Within r²SCAN+rVV10, KGdGeS4 in P2_1 is found to have a mean K Bader volume of 21.6 Å3, a mean Gd Bader volume of 16.8 Å3, a mean Ge Bader volume of 12.1 Å3 and a mean S Bader volume of 31.3 Å3.

Within DFT-r2SCAN, Li6TeO6 in R-3 is found to have a mean Li Bader volume of 3.1 Å3, a mean Te Bader volume of 8.3 Å3 and a mean O Bader volume of 16.2 Å3.

Within DFT-r2SCAN, ScSn in Pnma is found to have a mean Sc Bader volume of 13.4 Å3 and a mean Sn Bader volume of 34.1 Å3.

Within DFT-r2SCAN, Sr2MgAu3Sn4 in P-4m2 is found to have a mean Sr Bader volume of 20.4 Å3, a mean Mg Bader volume of 7.3 Å3, a mean Au Bader volume of 29.9 Å3 and a mean Sn Bader volume of 28.8 Å3.

NbCrAlC in P63mc was studied in DFT-r2SCAN, where its mean Nb Bader volume equals 14.4 Å3, its mean Cr Bader volume equals 11.1 Å3, its mean Al Bader volume equals 17.1 Å3 and its mean C Bader volume equals 10.5 Å3.

Cu3O3F in P-1 was studied in DFT-r2SCAN, where its mean Cu Bader volume equals 9.6 Å3, its mean O Bader volume equals 11.2 Å3 and its mean F Bader volume equals 10.9 Å3.

TlCoTc2O8 in C2/m was studied in r²SCAN+U, where its mean Tl Bader volume equals 29.3 Å3, its mean Co Bader volume equals 9.0 Å3, its mean Tc Bader volume equals 11.8 Å3 and its mean O Bader volume equals 16.8 Å3.

Within DFT-r2SCAN, Cs2MgPd3F12 in R-3m is found to have a mean Cs Bader volume of 39.4 Å3, a mean Mg Bader volume of 4.4 Å3, a mean Pd Bader volume of 12.9 Å3 and a mean F Bader volume of 15.0 Å3.

Cu2Au6In in C2/m was studied in DFT-r2SCAN, where its mean Cu Bader volume equals 11.9 Å3, its mean Au Bader volume equals 18.5 Å3 and its mean In Bader volume equals 15.5 Å3.

Within DFT-r2SCAN, Pd12Ag6Se in R-3 is found to have a mean Pd Bader volume of 15.8 Å3, a mean Ag Bader volume of 15.3 Å3 and a mean Se Bader volume of 16.7 Å3.

SrAu6In4 in P-6 was studied in DFT-r2SCAN, where its mean Sr Bader volume equals 19.9 Å3, its mean Au Bader volume equals 24.3 Å3 and its mean In Bader volume equals 19.3 Å3.

Within r²SCAN+rVV10, Au4InBi2Sb in I4/mmm is found to have a mean Au Bader volume of 25.1 Å3, a mean In Bader volume of 19.6 Å3, a mean Bi Bader volume of 23.6 Å3 and a mean Sb Bader volume of 23.8 Å3.